Simulation summary

We ran DD-RSH-CAM on antisite Al on the S sublattice (AlS) in olivine-type MgAl2S4 (crystallographic site 4c, frac. coords. [0.07, 0.25, 0.77]) (remark: further charges may be stable) and found that its acceptor level (0/−) above Ev is 3.55 eV, its acceptor level (0/−) below Ec is 1.18 eV, its double acceptor level (−/2−) above Ev is 4.06 eV, its double acceptor level (−/2−) below Ec is 0.68 eV, its triple acceptor level (2−/3−) above Ev is 4.06 eV and its triple acceptor level (2−/3−) below Ec is 0.67 eV.